DFT results

According to r2SCAN+rVV10, H2SeO4 (P212121) (remark: without LO-TO splitting) has a maximum zone-center phonon frequency (no LO-TO splitting) of 3073 cm-1.
According to r2SCAN meta-GGA, MoIBr3 (C2/m) has an average molybdenum spin moment with its induced spin polarisation included of 1.99 Bohr magnetons.
According to r2SCAN meta-GGA, Sr2LaRh9 (R-3m) has a ΔHf of -0.3 eV per atom.
At the r2SCAN+U shifted to the HSE06 gap level, BaMnP2O7 (P-1) shows a direct-transition absorption onset at α = 1 × 10⁴ cm⁻¹ of 6.24 eV, a theoretical absorption onset energy minus bandgap of 0.64 eV, a direct-transition absorption onset at α = 10 × 10⁴ cm⁻¹ of 7.61 eV, a direct contribution to the absorption coefficient at 589 nm of 0.00 per μm and a limiting efficiency of a 0.5-micrometre-thick solar cell based on the direct absorption spectrum of 0.0 %.